First-principles data

Q: What does r2SCAN give for TaNiRuRh in Pmmm?
A: The mean Ta Bader volume is 12.2 Å³, the mean Ni Bader volume is 11.6 Å³, the mean Ru Bader volume is 15.4 Å³ and the mean Rh Bader volume is 15.6 Å³.

Task: estimate the Boltzmann equation in r2SCAN result for tetragonal AgMg₂GaTe₄ in I4̄2m, tetragonal.
Answer: off-diagonal fraction κ_OD/κ_L at 300 K (BTE, r2SCAN) 2.73 %, κ_L,max/κ_L,min at 300 K (r2SCAN, BTE) 1.01, r2SCAN BTE phonon thermal conductivity κ_ph in the direction of poorest heat conduction at 300 K 2.70 W/m-K, average relative linewidth ⟨Γ/ω⟩ at 300 K from the r2SCAN phonon Boltzmann equation 1.55 % and avg. lattice thermal conductivity (LTC) at 300 K with the r2SCAN meta-GGA 2.71 W/m-K

Task: estimate the HSE06 + SOC result for electrons in Y2Ti2O7 in Cmc21.
Answer: Seebeck coefficient α for a doping density of 1e+18/cm³ at 600 K -764 μV/K, Seebeck coefficient α for a doping density of 1e+19/cm³ at 600 K -566 μV/K, Seebeck coefficient α for a doping density of 1e+20/cm³ at 600 K -367 μV/K and Seebeck coefficient α for a doping density of 1e+21/cm³ at 600 K -164 μV/K

Q: What does r2SCAN+rVV10 shifted to the HSE06 gap give for monoclinic RbCu₂Sc₃Te₆ in C2/m, monoclinic?
A: The refractive index n_b at 589 nm is 3.49, the 589 nm refractive index for polarization 4° off the c-axis is 3.77 and the refractive index at 589 nm for light polarized almost perpendicular to the bc plane is 4.26.

Task: estimate the r2SCAN+SOC result for substitutional molybdenum on the titanium site in cubic Ti₂WNi in Fm3̄m, cubic (on 1 of 16 sublattice sites) (remark: doubtful: it includes the strain energy of another functional's geometry).
Answer: ΔE_sub 0.46 eV

Q: What does r2SCAN+rVV10 give for monoclinic Cs₃(SH)S in P2₁/c, monoclinic?
A: The ρ_calc is 3.61 g/cm3, the E_compound − E_competing phases is 44 meV per atom and the E_coh is 2.89 eV per atom.

Q: What does r2SCAN give for orthorhombic Co₃Ni₅ in Pmm2, orthorhombic?
A: The volume per atom is 10.6 Å³/atom.

Task: estimate the HSE06 result for substitutional platinum on the sodium site (site 1 of 2) in monoclinic Na₂Li₂NpO₅ in Cm, monoclinic (on 1 of 8 sublattice sites) (remark: doubtful: the cells may be in different spin or electronic states, so their differences needn't come from the stated change).
Answer: calculated widest band gap in the vicinity of the Fermi level 1.849 eV, calculated energy separation between the highest filled and lowest empty states 0.378 eV and maximum site-projected spin moment 1.357 μB